## 3C-CSi, Brᵢ migration, -1 charge state
HSE06 results
remark: The final single points moved r2SCAN's barrier by -0.14 eV, so it depends on the k-points, or on which electronic state a run finds; this method missed its lab check
barrier to long-range migration in 3D: 1.19 eV

## wurtzite OZn, Tiᵢ migration, +4 charge state
RPA+ on HSE06's orbitals results
remark: In r2SCAN a form with the displaced host atom further from the guest, or the host further rearranged, lies up to 0.5 eV below the lowest compact form; this method missed its lab check
barrier height for (0 0 1) in-plane migration: 1.47 eV

## zinc-blende AlAs, Cᵢ migration, neutral, unpaired electrons: 2
CCSD(T) embedded in RPA+ results
remark: The search reached its limit of time before it had tried every likely hop, so a lower path is likelier than usual; If the spin changes on the way, to 0 unpaired electrons, the barrier in r2SCAN could be as low as 0.93 eV; If the spin changes on the way, to 0 unpaired electrons, the barrier in HSE06 could be as low as 0.80 eV
barrier to long-range migration in 3D: 1.48 eV